Q: What does DFT (r2SCAN) give for ordered In<sub>0.5</sub>Ga<sub>0.5</sub>P<sub>0.875</sub>As<sub>0.125</sub> (P1)?
A: The theoretical widest gap near the Fermi level is 1.042 eV and the theoretical gap between filled and empty levels is 1.042 eV.

Task: estimate the DFT (r2SCAN) result for TlNpMoO<sub>6</sub> (P-31c).
Answer: energy above hull 129 meV/atom, cohesive energy 5.52 eV/atom, density 6.68 g/cm³ and formation energy with spin-orbit coupling -2.283 eV/atom

Q: What does DFT (r2SCAN) give for monoclinic wolframite ScNbO<sub>4</sub>?
A: The electron mass (at 3° from the normal to the ab plane) is 1.8 m_e, the electron mass (along b) is 2.4 m_e and the electron mass (at 3° from a) is 2.9 m_e.

Q: What does DFT (r2SCAN) give for Mg<sub>14</sub>CuSn (P-6m2)?
A: The permittivity at 633 nm (ε1) is -32 and the permittivity at 633 nm (ε2) is 16.

Task: estimate the DFT (r2SCAN) result for LiAuCl<sub>4</sub> (C2/c).
Answer: electron density of states mass 9.7 m_e, effective density of conduction states at 300 K 7.5e+20 per cm³, distance to the next conduction band 0.00 eV, hole mass 7.0 m_e, hole density of states mass 7.6 m_e and effective density of valence states at 300 K 5.3e+20 per cm³

Task: estimate the r2SCAN+rVV10 result for YAgSe<sub>2</sub> (R-3m).
Answer: energy above hull 122 meV/atom, cohesive energy 4.54 eV/atom and density 4.91 g/cm³
Measurements on YAgSe2 (orthorhombic, AgErSe2 type, P212121) find a density of 5.79 g/cm³ (X-ray density).

Q: What does r2SCAN+U give for Ba<sub>3</sub>NiSn<sub>2</sub>O<sub>9</sub> (P-3m1) (at 600 K)?
A: The frequency below which heat is carried in 100 nm grains (50%) is 70 cm-1 and the frequency below which heat is carried in 100 nm grains (90%) is 283 cm-1.

Q: What does DFT (r2SCAN) give for YMgGa4 (P-6m2)?
A: The interband ε2 (0.5 eV) is 53, the interband ε2 (0.75 eV) is 81, the interband ε2 (1 eV) is 70, the interband ε2 (1.25 eV) is 58, the interband ε2 (1.5 eV) is 43 and the interband ε2 (2 eV) is 27.

Task: estimate the DFT (r2SCAN) result for Sc<sub>2</sub>OsRh (Fm-3m).
Answer: energy of formation -0.7 eV per atom

Task: estimate the PBEsol+D3(BJ) result for LiClF (I4/mmm).
Answer: volume 14 Å³ per atom

Task: estimate the hybrid DFT (HSE06) result for a complex of a substitutional F impurity at the C site and a substitutional N impurity at the C site (F<sub>C</sub>–N<sub>C</sub>) in 4H-SiC (remark: F_C–N_C(+4) may not be converged).
Answer: binding energy (positive if they attract) (Fermi level at the valence band's top) -1.18 eV

Task: estimate the HSE06 + SOC result for holes in AlSiP<sub>3</sub> (Pnma).
Answer: Seebeck coefficient at 600 K (doping 1e+18 per cm³) 584 μV/K, Seebeck coefficient at 600 K (doping 1e+19 per cm³) 386 μV/K, Seebeck coefficient at 600 K (doping 1e+20 per cm³) 194 μV/K and Seebeck coefficient at 600 K (doping 1e+21 per cm³) 36 μV/K

Task: estimate the DFT (r2SCAN) result for PdTe<sub>5</sub> (P2/m) (+3.6% shear strain between [100] and [010]).
Answer: mean distance to the nearest neighbour 2.784 Å, shortest distance from Te to its first shell of neighbours 2.712 Å and longest distance from Te to its first shell of neighbours 3.513 Å

Q: What does DFT (r2SCAN) give for CaMg<sub>2</sub>ZnF<sub>8</sub> (Cmmm)?
A: The distance to the next valence band is 0.00 eV.

Task: estimate the r2SCAN+U result for K<sub>2</sub>Li<sub>2</sub>NpO<sub>4</sub> (C2/m).
Answer: field gradient Vzz (K) 1.57 ×10²¹ V/m², field gradient's asymmetry (K) 0.60, quadrupole coupling size (K) 2.29 MHz, highest NQR line (K) 1.21 MHz, field gradient Vzz (Li) 0.096 ×10²¹ V/m² and field gradient's asymmetry (Li) 0.06

Task: estimate the DFT (r2SCAN) result for the hcp Ni (10-11) surface (terminated by Ni over Ni).
Answer: moment within spheres of topmost atoms (Ni) 0.91 μB